Compound; Space group; Case; Theory; Result
HgAg2GeS4; #7; neutral V_{Ag} center, Wyckoff position 2a at (0.23, 0.32, 0.75), Ag-rich limit; r2SCAN meta-GGA; E_form 0.94 eV
Fe3Ca2O8; #2; -; r2SCAN+U; "⟨q_Bader⟩(Ca) 1.63 e; ⟨q_Bader⟩(Fe) 1.93 e; ⟨q_Bader⟩(O) -1.13 e"